* Mn-Au-In compound Mn2Au8In (C2/m, monoclinic): DFT-r2SCAN N(EF) with SOC 0.29 per eV per atom
* La-Y-Sc-Bi compound LaY2ScBi4 (P2/m, monoclinic): r2SCAN+rVV10 volume-normalised absorption cross-section of a small spherical particle in water over 400–700 nm 12 μm²/μm³, volume-normalised absorption cross-section of a small spherical particle in water over 700–1350 nm 4.3 μm²/μm³
* cadmium zinc oxide CdZn2O3 (Cc, monoclinic): r2SCANh calculated energy band gap 1.39 eV
* Sc-Zr-Co compound Sc4ZrCo (P4/mmm, tetragonal): r2SCAN + spin-orbit coupling spin magnetisation 0.09 T
* VMn2Zn (P4/mmm): DFT-r2SCAN ε2^inter(3 eV) 21, ε2^inter(5 eV) 11
* LaAgO3 (Pbcm), electrons: r2SCAN + spin-orbit coupling (remark: The undoped crystal's own electrons and holes change the coefficient by 10 μV/K or more up to 10¹⁸ per cm³ at 900 K, and the second set's often at heavier doping and lower temperature too. Those values hang on the gap, and on giving electrons and holes the same relaxation time. r2SCAN usually makes a gap too narrow) maximum power factor divided by relaxation time at 300 K 14 ×10¹⁰ W/(m K² s), maximum power factor divided by relaxation time at 600 K 26 ×10¹⁰ W/(m K² s), maximum power factor divided by relaxation time at 900 K 33 ×10¹⁰ W/(m K² s)
* 2H-CuScO2 (P63/mmc), Co on Sc's site: r2SCAN with HSE06 band edges acceptor level (0/1-) above Ev 1.23 eV, acceptor level (0/1-) below Ec 2.43 eV, double acceptor level (1-/2-) above Ev 3.43 eV, double acceptor level (1-/2-) below Ec 0.23 eV
* TaRhSn (F-43m): DFT-r2SCAN ⟨q_Bader⟩(Ta) 1.38 e, ⟨q_Bader⟩(Rh) -1.52 e, ⟨q_Bader⟩(Sn) 0.14 e
* cadmium zinc telluride CdZnTe2 (P-4m2, tetragonal), point defect Zn_Cd, under the most favorable growth conditions for the defect: r2SCAN+rVV10 with HSE06 band edges formation energy for EF in the middle of the band gap 0.01 eV
* Pr-Pt-Zn compound Pr2PtZn (P21/m, monoclinic): DFT-r2SCAN G 18 GPa, Young's modulus (Y) 49 GPa
* LiPaNSe (R-3m, rhombohedral): DFT-r2SCAN electron effective mass m* 4.40 m₀
* uranium oxide UO3 (C2/c, monoclinic): DFT-r2SCAN net spin moment 0.00 μB/atom